Calculated properties

## BiSnIn$_{2}$Pd in P3m1, No. 156
optB88-vdW results
lowest optical phonon at the zone centre (negative if imaginary): 47.38 cm⁻¹

## Pd$_{4}$CaAs$_{2}$ in P4$_{2}$/mnm, No. 136
DFT (r2SCAN) results
colour CIELAB (L*): 79
colour CIELAB (a*): 2
colour CIELAB (b*): 8
colour CIELAB (C*): 8